RuNa4N3 (Cc) / r2SCAN / antiferromagnetic ordering temperature 5.4 K / T_ord (mean field) 11 K / T_CW -4.6 K